| compound | symmetry | functional | compression modulus [GPa] |
|---|---|---|---|
| EuMg2Au | Cmcm | GGA-PBEsol | 48 |
| Cs2(N3)Cl | P4/mbm | r2SCAN+rVV10 | 21 |